* Cd3MnO4 (I4/mmm): r2SCAN+U unit cell volume (Z = 2) 201.1 Å³
* orthorhombic Ca2CoO3 (Immm): CHGNet 0.3.0 (machine-learned potential) unit cell volume 154.1 Å³, number of atoms in the cell 12
* MoCr2InB4 (Pmmm): PET-OMat-S (machine-learned potential) unit cell volume 81.65 Å³, number of formula units Z 1
* Cs2CuMgCl5 (Cmc21): r2SCAN+rVV10 unit cell volume (36 atoms) 1050 Å³